formula & space group & system & theory & result \\
\hline
HoPaN2Se & I4mm & - & r2SCAN shifted to the HSE06 gap & refractive index n (λ → ∞) 2.88; high-frequency dielectric constant 8.27; real part of the complex refractive index at 589 nm 3.17; zero-frequency electronic birefringence Δn(0) 0.279; double refraction for 589 nm light 0.374; E$_{onset}$ (direct absorption, α = 1/μm) 2.66 eV \\
tetragonal ordered Mg$_{0.2}$Hg$_{0.8}$S$_{0.2}$Te$_{0.8}$(100) surface & No. 119 & 9.1 Å film & HSE & calculated band gap 1.27 eV \\